Calculations on a Zn monovacancy (VZn) in GaZn2PN4 in I-4 (direct coordinates 0 0.5 0.25, Wyckoff symbol 2c) with r²SCAN with HSE06 band edges (remark: further charges may be stable) yield a unpaired electrons (charge -1) of 1 and a unpaired electrons (charge -2) of 0.00.
Calculations on the Bi self-interstitial (Bi(i)) in lisiguangite (PtCuBiS3) with r²SCAN with HSE06 band edges (remark: further charges may be stable) yield a unpaired electrons (charge +3) of 0.00, a unpaired electrons (charge +1) of 0.00 and a unpaired electrons (charge 0) of 1.
Calculations on F on Te's site in Rb2Te3 in Pnma (site 4c at 0.24 0.25 0.78) with r²SCAN+rVV10 with HSE06 band edges yield a unpaired electrons (charge +1) of 0.00, a unpaired electrons (charge 0) of 1 and a unpaired electrons (charge -1) of 0.00.
Calculations on a Ge monovacancy (VGe) in γ-Sr2GeSe4 with r²SCAN+rVV10 with HSE06 band edges yield a unpaired electrons (charge +2) of 0.00, a unpaired electrons (charge +1) of 1, a unpaired electrons (charge 0) of 0.00, a unpaired electrons (charge -3) of 1 and a unpaired electrons (charge -4) of 0.00.
With r²SCAN with HSE06 band edges, we obtain for Nb incorporated on the Ti sublattice (NbTi) in Ti4Ag2O9 in C2/m (crystallographic site 4i, (x, y, z) = (0.39, 0, 0.14)) (remark: further charges may be stable) a unpaired electrons (charge +1) of 0.00 and a unpaired electrons (charge 0) of 1.
Calculations on Hf incorporated on the Nb sublattice (HfNb) in NbK3Se4 in Pnma with r²SCAN+rVV10 with HSE06 band edges (remark: further charges may be stable) yield a unpaired electrons (charge 0) of 1 and a unpaired electrons (charge -1) of 0.00.
Calculations on Zr incorporated on the Sc sublattice (ZrSc) in yttrium orthoscandate in Pnma with r²SCAN with HSE06 band edges (remark: further charges may be stable) yield a unpaired electrons (charge +1) of 0.00, a unpaired electrons (charge -2) of 1 and a unpaired electrons (charge -3) of 0.00.
With r²SCAN with HSE06 band edges, we obtain for Eu incorporated on the Sr sublattice (EuSr) in MgSrBaSi2O7 in P2_1 a unpaired electrons (charge +1) of 6 and a unpaired electrons (charge 0) of 7.